At the r2SCAN meta-GGA level, hexagonal Au$_3$Mg [P6$_3$/mmc] shows a unit cell volume of 138.4 Å³ and a number of atoms in the cell of 8. At the PBE+D3(BJ) level, monoclinic PtSnSe$_4$ [P2/m] shows a unit cell volume of 134.4 Å³ and a number of atoms in the cell of 6. According to r2SCAN meta-GGA, tetragonal In$_3$Pd$_2$Mg [P$\bar{4}$m2] has a unit cell volume of 128.8 Å³ and a number of atoms in the cell of 6. At the PET-OMat-S (machine-learned potential) level, trigonal Al$_2$FeV$_3$C$_2$ [P3m1] shows a unit cell volume of 93.38 Å³ and a number of atoms in the cell of 8. At the r2SCAN meta-GGA level, hexagonal BiAuSr [P$\bar{6}$m2] shows a unit cell volume (Z = 1) of 92.01 Å³ and a volume per atom of 30.67 Å³. At the PET-MAD-S 1.6 (machine-learned potential) level, rhombohedral Cd$_4$S$_2$SeTe [R3m] shows a conventional cell volume (hexagonal axes) of 682.7 Å³ and a number of atoms in the cell of 24. According to r2SCAN meta-GGA, tetragonal ThNi$_2$LaN$_4$ [I$\bar{4}$2m] has a cell volume of 208.2 Å³ and a number of formula units Z of 2. At the r2SCAN meta-GGA level, monoclinic Ge$_5$Sn$_3$ [Pm] shows a cell volume of 217.8 Å³, a number of atoms in the cell of 8 and a volume per atom of 27.23 Å³. At the HSE06+D3(BJ) level, rhombohedral COS [R3m] shows a volume of the conventional unit cell (hexagonal axes) of 194.3 Å³ and a number of atoms in the cell of 9. According to HSE06 hybrid DFT, orthorhombic Ga$_2$Ti$_5$ZrO$_2$ [Amm2] has a unit-cell volume of 277.4 Å³ and a number of formula units Z of 2. According to r²SCAN+U, MnCr2O6 [P-1] has a unit cell volume (Z = 2) of 178.4 Å³. At the HSE06 hybrid DFT level, KYIn2I2Cl4 [P1] shows a volume of the conventional unit cell (10 atoms) of 388.9 Å³ and a volume per atom of 38.89 Å³.